Calculated properties

crystal & symmetry & functional & result \\
\hline
K3Pb2CeSe6 & C2/m & r2SCAN+rVV10 & nearest neighbours (Ce–Se) 2.87 Å; nearest neighbours (Pb–Se) 3.01 Å; nearest neighbours (K–Se) 3.26 Å \\
Ba6AgZn5 & Cmmm & r2SCAN & nearest neighbours (Ba–Zn) 3.46 Å; nearest neighbours (Ba–Ag) 3.53 Å \\
MnCo5 & C2/m & r2SCAN & nearest neighbours (Co–Co) 2.42 Å; nearest neighbours (Mn–Co) 2.47 Å \\
Ba2SrZn6 & P6/mmm & r2SCAN & nearest neighbours (Zn–Zn) 2.60 Å; nearest neighbours (Sr–Zn) 3.44 Å; nearest neighbours (Ba–Zn) 3.49 Å \\
germanium diselenide & Fdd2 & r2SCAN+rVV10 & nearest neighbours (Ge–Se) 2.36 Å \\
Rb2CuHgCl6 & I4/mmm & r2SCAN+U+rVV10 & nearest neighbours (Cu–Cl) 2.29 Å; nearest neighbours (Hg–Cl) 2.39 Å; nearest neighbours (Rb–Cl) 3.61 Å \\
NaNi2IO6 & R3 & r2SCAN+U & nearest neighbours (I–O) 1.89 Å; nearest neighbours (Ni–O) 2.01 Å; nearest neighbours (Na–O) 2.20 Å \\
Hf2Pt9Bi & P4/mmm & r2SCAN & nearest neighbours (Hf–Pt) 2.79 Å; nearest neighbours (Pt–Pt) 2.80 Å; nearest neighbours (Pt–Bi) 2.86 Å \\
CdSb2 & P43212 & r2SCAN+rVV10 & nearest neighbours (Sb–Sb) 2.79 Å; nearest neighbours (Cd–Sb) 2.80 Å \\
Pt12Cu3Al & P4/mmm & r2SCAN & nearest neighbours (Pt–Cu) 2.73 Å; nearest neighbours (Pt–Pt) 2.73 Å; nearest neighbours (Pt–Al) 2.74 Å \\
Ti4Zn3Al2 & C2/m & r2SCAN & nearest neighbours (Zn–Zn) 2.56 Å; nearest neighbours (Ti–Ti) 2.73 Å; nearest neighbours (Zn–Al) 2.75 Å \\
C28H32O4S2 & P-1 & r2SCAN+rVV10 & nearest neighbours (C–H) 1.08 Å; nearest neighbours (C–O) 1.21 Å; nearest neighbours (C–C) 1.36 Å; nearest neighbours (C–S) 1.70 Å \\
Ba3SrRu2O9 & C2/c & r2SCAN & nearest neighbours (Ru–O) 1.88 Å; nearest neighbours (Sr–O) 2.37 Å; nearest neighbours (Ba–O) 2.68 Å \\
B-type scandium oxide & - & r2SCAN & nearest neighbours (Sc–O) 2.04 Å \\
BaCuAuSn2 & I-4m2 & r2SCAN & nearest neighbours (Au–Sn) 2.72 Å; nearest neighbours (Cu–Sn) 2.72 Å; nearest neighbours (Ba–Cu) 3.68 Å \\
Ac2CuCoO6 & C2/m & r2SCAN+U & nearest neighbours (Co–O) 1.89 Å; nearest neighbours (Cu–O) 1.98 Å; nearest neighbours (Ac–O) 2.67 Å \\
La11Y5O24 & C2 & r2SCAN & nearest neighbours (Y–O) 2.30 Å; nearest neighbours (La–O) 2.39 Å \\
NaSbPo2 & C2/c & r2SCAN+rVV10 & nearest neighbours (Sb–Po) 2.93 Å; nearest neighbours (Na–Po) 3.21 Å \\
Mg2Ru5GeSi2 & P4/mbm & r2SCAN & nearest neighbours (Ru–Si) 2.35 Å; nearest neighbours (Ru–Ge) 2.55 Å; nearest neighbours (Mg–Si) 2.74 Å \\
SrMg3In & P21/m & r2SCAN & nearest neighbours (Mg–In) 2.92 Å; nearest neighbours (Sr–In) 3.42 Å \\
Ba4Bi3CuO12 & I4/mmm & r2SCAN+U & nearest neighbours (Bi–O) 2.07 Å; nearest neighbours (Cu–O) 2.07 Å; nearest neighbours (Ba–O) 3.00 Å \\
ZrMoMn & Imma & r2SCAN & nearest neighbours (Mo–Mo) 2.56 Å; nearest neighbours (Mo–Mn) 2.62 Å; nearest neighbours (Zr–Mn) 3.03 Å \\
K2SnSi3O9 & P63/m & r2SCAN & nearest neighbours (Si–O) 1.60 Å; nearest neighbours (Sn–O) 2.04 Å; nearest neighbours (K–O) 2.78 Å \\
ordered K0.5Na0.5I & R-3m & r2SCAN+rVV10 & nearest neighbours (Na–I) 3.24 Å; nearest neighbours (K–I) 3.46 Å \\
Y2Pt8B & Amm2 & r2SCAN & nearest neighbours (Pt–B) 2.03 Å; nearest neighbours (Pt–Pt) 2.65 Å; nearest neighbours (Y–Pt) 2.95 Å \\
Cu2MoSe4 & I-42m & r2SCAN+rVV10 & nearest neighbours (Mo–Se) 2.36 Å; nearest neighbours (Cu–Se) 2.40 Å \\
Ag6F5 & C2/m & r2SCAN & nearest neighbours (Ag–F) 2.39 Å \\
Cm4Se7S & P1 & r2SCAN & nearest neighbours (Se–Se) 2.49 Å; nearest neighbours (Cm–S) 2.88 Å; nearest neighbours (Cm–Se) 2.94 Å \\
C4H6O4 & P21/c & r2SCAN+rVV10 & nearest neighbours (H–O) 1.01 Å; nearest neighbours (C–H) 1.09 Å; nearest neighbours (C–O) 1.23 Å \\
Cu2InF8 & C2/m & r2SCAN & nearest neighbours (Cu–F) 1.86 Å; nearest neighbours (In–F) 2.06 Å \\
KAg3F6 & Cmmm & r2SCAN & nearest neighbours (Ag–F) 2.07 Å; nearest neighbours (K–F) 2.70 Å \\
Ir(HF2)F4 & C2/m & r2SCAN+rVV10 & nearest neighbours (H–F) 1.15 Å; nearest neighbours (Ir–F) 1.86 Å \\